{"compound": "monoclinic Sr2BiNiO6", "space_group": "P21/c", "method": "r2SCAN", "ρ_calc [g/cm^3]": 6.98, "energy relative to competing phases [meV/atom]": 77, "cohesion energy [eV per atom]": 4.65}
{"compound": "tetragonal YU2C3", "space_group": "I4/mmm", "system": "no spin", "method": "r2SCAN", "ρ_calc [g/cm^3]": 10.76, "cohesion energy [eV per atom]": 6.58, "N(EF) [per eV per atom]": 1.639}
{"compound": "glassy 77.3SiO2·18.4K2O·4.3Al2O3", "method": "r2SCAN+rVV10", "remark": "a learned potential made the glass", "volumetric mass density [g/cm^3]": 2.366, "tensile modulus [GPa]": 46.6, "average number of nearest neighbors per cation": 4.85, "average nearest-neighbor bond length [Å]": 2.168, "energy of formation [eV per atom]": -2.87}
{"compound": "melt-quenched amorphous Co71Y11P18", "method": "r2SCAN", "remark": "a learned potential made the glass", "volumetric mass density [g/cm^3]": 7.342, "energy of formation [eV per atom]": -0.261}
{"compound": "monoclinic Pt15TcS16", "space_group": "C2/m", "method": "r2SCANh", "ρ_calc [g/cm^3]": 10.69, "energy relative to competing phases [meV/atom]": 99}
{"compound": "Ni3RhSi4", "space_group": "Pm", "method": "r2SCAN", "ρ_calc [g/cm^3]": 6.52, "energy relative to competing phases [meV/atom]": 4, "cohesion energy [eV per atom]": 5.32, "N(EF) [per eV per atom]": 0.24}
{"compound": "CaMg2Te3", "space_group": "Pnma", "method": "r2SCAN", "ρ_calc [g/cm^3]": 3.91, "cohesion energy [eV per atom]": 3.33}
{"compound": "hexagonal CdThMo3O12", "space_group": "P63/m", "method": "r2SCAN", "ρ_calc [g/cm^3]": 5.14, "energy relative to competing phases [meV/atom]": -2, "cohesion energy [eV per atom]": 5.85}
{"compound": "cubic CrMnRhGe", "space_group": "F-43m", "method": "r2SCAN", "ρ_calc [g/cm^3]": 8.56}
{"compound": "orthorhombic ZrV2O6", "space_group": "Pca21", "method": "r2SCAN+U", "ρ_calc [g/cm^3]": 5.18, "energy relative to competing phases [meV/atom]": 16}
{"compound": "monoclinic ScSe3", "space_group": "P21/m", "method": "vdW-DF-cx", "ρ_calc [g/cm^3]": 5.17, "energy relative to competing phases [meV/atom]": 104, "N(EF) [per eV per atom]": 0.46}
{"compound": "glassy In11Sb33Se56", "method": "r2SCAN+rVV10", "remark": "a learned potential made the glass", "volumetric mass density [g/cm^3]": 5.399, "tensile modulus [GPa]": 24.383, "mean coordination": 2.943, "average nearest-neighbor bond length [Å]": 2.693, "energy of formation [eV per atom]": -0.270}
{"compound": "orthorhombic Sc3C4", "space_group": "Immm", "method": "r2SCAN", "ρ_calc [g/cm^3]": 3.59, "energy relative to competing phases [meV/atom]": 55, "cohesion energy [eV per atom]": 6.58, "N(EF) [per eV per atom]": 0.23}
{"compound": "rhombohedral AgBi2SbO6", "space_group": "R3", "method": "r2SCAN", "remark": "elastically unstable", "ρ_calc [g/cm^3]": 8.40}
{"compound": "triclinic CdBiSb", "space_group": "P1", "method": "r2SCAN+rVV10", "ρ_calc [g/cm^3]": 8.46, "energy relative to competing phases [meV/atom]": 116, "cohesion energy [eV per atom]": 2.14, "N(EF) [per eV per atom]": 0.38}
{"compound": "orthorhombic In4AsP3", "space_group": "Amm2", "method": "r2SCAN+rVV10", "ρ_calc [g/cm^3]": 4.98, "energy relative to competing phases [meV/atom]": 4, "cohesion energy [eV per atom]": 3.39}
{"compound": "trigonal TaV5", "space_group": "P-3m1", "method": "r2SCAN", "ρ_calc [g/cm^3]": 8.522, "avg. NN distance rNN [Å]": 2.581, "a-axis length [Å]": 4.302, "unit-cell edge length c [Å]": 5.297, "mean Ta-site bond distance (CN = 8) [Å]": 2.659}
{"compound": "LuYO2(O2)", "space_group": "Cm", "method": "r2SCAN", "ρ_calc [g/cm^3]": 7.26, "energy relative to competing phases [meV/atom]": 17, "cohesion energy [eV per atom]": 6.51}
{"compound": "glassy Co41Fe15B24P20", "method": "r2SCAN", "remark": "a learned potential made the glass", "density d [g/cm^3]": 6.94}
{"compound": "cubic LiPdSn2", "space_group": "Fm-3m", "method": "r2SCAN+rVV10", "ρ_calc [g/cm^3]": 7.76, "energy relative to competing phases [meV/atom]": 113, "cohesion energy [eV per atom]": 3.59, "N(EF) [per eV per atom]": 0.43}
{"compound": "glassy Ge25Te38Se37", "method": "r2SCAN+rVV10", "remark": "a learned potential made the glass", "volumetric mass density [g/cm^3]": 4.784, "tensile modulus [GPa]": 16.707, "mean coordination": 2.543, "average nearest-neighbor bond length [Å]": 2.521, "energy of formation [eV per atom]": -0.074}
{"compound": "monoclinic AlTaO4", "space_group": "C2/m", "method": "r2SCAN", "ρ_calc [g/cm^3]": 6.41, "energy relative to competing phases [meV/atom]": 7, "cohesion energy [eV per atom]": 7.02, "measured": "AlTaO4 (alumotantite, Pbcn): density = 7.47 g/cm³"}
{"compound": "orthorhombic Ba8Sr23RuO32", "space_group": "Pmmm", "method": "r2SCAN", "ρ_calc [g/cm^3]": 5.30, "energy relative to competing phases [meV/atom]": 94, "cohesion energy [eV per atom]": 5.19}
{"compound": "tetragonal Pd4Al", "space_group": "I4/m", "method": "r2SCAN", "ρ_calc [g/cm^3]": 10.29, "energy relative to competing phases [meV/atom]": 27, "cohesion energy [eV per atom]": 4.51, "N(EF) [per eV per atom]": 0.41}